Computed values

## Cu2MoTi (space group #44), lattice fixed to that of TiMoAl2
PBEsol+DMFT results
electronic heat capacity coefficient γ: 16.000 mJ/(mol K²)

## Ti6NbCo5 (space group Immm)
DFT (r2SCAN) results
energy above hull: 63 meV/atom
cohesive energy: 5.12 eV/atom
states at Fermi level: 0.48 per eV per atom
unenhanced Sommerfeld coefficient: 13.7 mJ/(mol K²)
density: 6.73 g/cm³

## Hf2ScZn9 (space group #166)
DFT (r2SCAN) results
energy above hull: 3 meV/atom
cohesive energy: 2.78 eV/atom
states at Fermi level: 0.47 per eV per atom
unenhanced Sommerfeld coefficient: 13.4 mJ/(mol K²)
density: 8.67 g/cm³
formation energy with spin-orbit coupling: -0.280 eV/atom

## Ag4Al3Ga2 (space group #156)
DFT (r2SCAN) results
energy above hull: 77 meV/atom
cohesive energy: 3.06 eV/atom
states at Fermi level: 0.31 per eV per atom
unenhanced Sommerfeld coefficient: 6.57 mJ/(mol K²)
density: 7.10 g/cm³

## MnO6Sr2Ti (space group #123)
harmonic phonons (r2SCAN, with PBEsol+U's Born charges) results
ratio of the lowest phonon gap's upper edge to its lower (1 if there is no gap) by r2SCAN: 1.28
zero-point energy by r2SCAN: 61.7 meV per atom
vibrational entropy at 298 K by r2SCAN: 202 J/(mol K)
harmonic heat capacity at 298 K by r2SCAN: 198 J/(mol K)

## TiNi2Pt8 (space group C2/m)
DFT (r2SCAN) results
energy above hull: 49 meV/atom
cohesive energy: 5.78 eV/atom
states at Fermi level: 0.90 per eV per atom
unenhanced Sommerfeld coefficient: 23.3 mJ/(mol K²)
density: 17.95 g/cm³
formation energy with spin-orbit coupling: -0.360 eV/atom

## AgIn4AlSe8 (space group P-42m)
r2SCAN+rVV10 results
vibrational entropy (50 K): 102 J/(mol K)
vibrational entropy (100 K): 235 J/(mol K)
vibrational entropy (200 K): 431 J/(mol K)
vibrational entropy (298 K): 560 J/(mol K)
vibrational entropy (600 K): 797 J/(mol K)
vibrational entropy (1000 K): 974 J/(mol K)

## Ge2Rh3Ti (space group #194)
DFT (r2SCAN) results
energy above hull: 52 meV/atom
cohesive energy: 5.48 eV/atom
states at Fermi level: 0.38 per eV per atom
unenhanced Sommerfeld coefficient: 5.40 mJ/(mol K²)
density: 9.60 g/cm³

## Ge2Pd6Sb (space group #189)
DFT (r2SCAN) results
energy above hull: 36 meV/atom
cohesive energy: 4.34 eV/atom
states at Fermi level: 0.17 per eV per atom
unenhanced Sommerfeld coefficient: 3.60 mJ/(mol K²)
density: 10.52 g/cm³
formation energy with spin-orbit coupling: -0.455 eV/atom

## Ge4Ni2Pt (space group #166)
PBEsol+DMFT results
electronic heat capacity coefficient γ: 6.034 mJ/(mol K²)

## non-crystalline Al-B-Zr-O-N (cation ratio Al:B:Zr = 70:25:5, N/(N+O) = 0.23)
r2SCAN+rVV10 results
remark: a learned potential made the glass
vibrational entropy at 300 K: 1.50 k_B per atom
zero-point energy: 101 meV/atom

## IrLaRuSi2 (space group #119)
DFT (r2SCAN) results
energy above hull: 0.0 meV/atom
cohesive energy: 6.40 eV/atom
states at Fermi level: 0.45 per eV per atom
unenhanced Sommerfeld coefficient: 5.30 mJ/(mol K²)
density: 9.13 g/cm³
formation energy with spin-orbit coupling: -1.058 eV/atom